orthorhombic La2CuTe (Cmcm)
functional: r2SCAN+rVV10
stiffness matrix element C44: 21.4 GPa
stiffness matrix element C55: 46.0 GPa
stiffness matrix element C66: 13.8 GPa

hexagonal GeVS2 (P63/mmc)
functional: r2SCAN
stiffness matrix element C11: 165 GPa
stiffness matrix element C12: 51.6 GPa
stiffness matrix element C13: 23.3 GPa
stiffness matrix element C33: 217 GPa
stiffness matrix element C44: 21.6 GPa

monoclinic Cr2Ni6Pd (C2/m)
functional: r2SCAN
stiffness matrix element C46: 1.9 GPa

tetragonal MgZr3Zn2 (P4/mmm)
functional: r2SCAN
stiffness matrix element C11: 130 GPa
stiffness matrix element C12: 81.1 GPa
stiffness matrix element C13: 82.0 GPa
stiffness matrix element C33: 112 GPa
stiffness matrix element C44: 71.2 GPa
stiffness matrix element C66: 67.5 GPa

tetragonal MgPd7As2Te2 (I4/mmm)
functional: r2SCAN
stiffness matrix element C11: 153 GPa
stiffness matrix element C12: 96.3 GPa
stiffness matrix element C13: 74.3 GPa
stiffness matrix element C33: 170 GPa
stiffness matrix element C44: 27.7 GPa
stiffness matrix element C66: 71.2 GPa

tetragonal SrLaIn2 (P4/mmm)
functional: r2SCAN
stiffness matrix element C11: 79.1 GPa
stiffness matrix element C12: 7.7 GPa
stiffness matrix element C13: 35.2 GPa
stiffness matrix element C33: 55.3 GPa
stiffness matrix element C44: 36.2 GPa
stiffness matrix element C66: 10.3 GPa

orthorhombic La3CS2 (Fddd)
functional: r2SCAN
stiffness matrix element C11: 151 GPa
stiffness matrix element C12: 37.3 GPa
stiffness matrix element C13: 75.2 GPa
stiffness matrix element C22: 187 GPa
stiffness matrix element C23: 36.0 GPa
stiffness matrix element C33: 150 GPa

hexagonal Pr4NS3Cl3 (P63mc)
functional: r2SCAN
stiffness matrix element C11: 92.3 GPa
stiffness matrix element C12: 51.6 GPa
stiffness matrix element C13: 36.7 GPa
stiffness matrix element C33: 121 GPa
stiffness matrix element C44: 17.5 GPa

orthorhombic ScPd2 (Pnma)
functional: r2SCAN
stiffness matrix element C44: 61.5 GPa
stiffness matrix element C55: 32.7 GPa
stiffness matrix element C66: 61.5 GPa

Cs2AgCl7 (I4/mmm)
functional: r2SCAN+rVV10
stiffness matrix element C11: 28.9 GPa
stiffness matrix element C12: 23.5 GPa
stiffness matrix element C13: 4.4 GPa
stiffness matrix element C33: 46.8 GPa
stiffness matrix element C44: 5.4 GPa
stiffness matrix element C66: 16.5 GPa

rhombohedral Rh3Pd2 (R-3m)
functional: r2SCAN
stiffness matrix element C11: 402 GPa
stiffness matrix element C12: 175 GPa
stiffness matrix element C13: 144 GPa
stiffness matrix element C33: 403 GPa
stiffness matrix element C44: 81.5 GPa
stiffness matrix element C14: -29.1 GPa

C13H5Cl4N2S (P-1)
functional: r2SCAN+rVV10
stiffness matrix element C24: 1.4 GPa
stiffness matrix element C25: -0.7 GPa
stiffness matrix element C26: -0.3 GPa
stiffness matrix element C34: -1.3 GPa
stiffness matrix element C35: 0.2 GPa
stiffness matrix element C36: -0.1 GPa

tetragonal La2TiIr3Si4 (P-4m2)
functional: r2SCAN
stiffness matrix element C11: 193 GPa
stiffness matrix element C12: 138 GPa
stiffness matrix element C13: 124 GPa
stiffness matrix element C33: 217 GPa
stiffness matrix element C44: 52.2 GPa
stiffness matrix element C66: 36.2 GPa

monoclinic CuGeSiP3 (Cm)
functional: r2SCAN
stiffness matrix element C46: -13.7 GPa

trigonal BaPdWO6 (P312)
functional: r2SCAN
stiffness matrix element C11: 186 GPa
stiffness matrix element C12: 98.8 GPa
stiffness matrix element C13: 62.0 GPa
stiffness matrix element C33: 107 GPa
stiffness matrix element C44: 33.6 GPa
stiffness matrix element C15: -14.3 GPa

monoclinic C8H10K2O10 (P21/c)
functional: r2SCAN+rVV10
stiffness matrix element C44: 29.4 GPa
stiffness matrix element C55: 11.1 GPa
stiffness matrix element C66: 11.3 GPa
stiffness matrix element C15: -0.4 GPa
stiffness matrix element C25: 2.7 GPa
stiffness matrix element C35: 6.5 GPa

YGa (Cmcm)
functional: r2SCAN
stiffness matrix element C44: 47.7 GPa
stiffness matrix element C55: 74.5 GPa
stiffness matrix element C66: 45.8 GPa

triclinic Cu4Au3Al2 (P-1)
functional: r2SCAN
stiffness matrix element C24: 0.2 GPa
stiffness matrix element C25: 11.4 GPa
stiffness matrix element C26: -3.5 GPa
stiffness matrix element C34: -8.8 GPa
stiffness matrix element C35: 3.8 GPa
stiffness matrix element C36: -1.8 GPa

orthorhombic Mo2CrIr5 (Amm2)
functional: r2SCAN
stiffness matrix element C11: 611 GPa
stiffness matrix element C12: 173 GPa
stiffness matrix element C13: 183 GPa
stiffness matrix element C22: 613 GPa
stiffness matrix element C23: 174 GPa
stiffness matrix element C33: 573 GPa

cubic YbPdH3 (Pm-3m)
functional: r2SCAN
stiffness matrix element C11: 173 GPa
stiffness matrix element C12: 74.3 GPa
stiffness matrix element C44: 39.6 GPa

orthorhombic Mg2VO2(BO3) (Pbam)
functional: r2SCAN+U
stiffness matrix element C11: 345 GPa
stiffness matrix element C12: 110 GPa
stiffness matrix element C13: 79.9 GPa
stiffness matrix element C22: 376 GPa
stiffness matrix element C23: 66.2 GPa
stiffness matrix element C33: 313 GPa

orthorhombic ZrCrB4 (Pbam)
functional: r2SCAN
stiffness matrix element C11: 563 GPa
stiffness matrix element C12: 105 GPa
stiffness matrix element C13: 108 GPa
stiffness matrix element C22: 566 GPa
stiffness matrix element C23: 112 GPa
stiffness matrix element C33: 452 GPa

orthorhombic ZnGeAsP (I212121)
functional: r2SCAN
stiffness matrix element C11: 121 GPa
stiffness matrix element C12: 53.4 GPa
stiffness matrix element C13: 54.6 GPa
stiffness matrix element C22: 123 GPa
stiffness matrix element C23: 54.6 GPa
stiffness matrix element C33: 122 GPa

tetragonal BaLaIn (P4/nmm)
functional: r2SCAN
stiffness matrix element C11: 31.2 GPa
stiffness matrix element C12: 24.4 GPa
stiffness matrix element C13: 14.9 GPa
stiffness matrix element C33: 29.7 GPa
stiffness matrix element C44: 10.7 GPa
stiffness matrix element C66: 19.5 GPa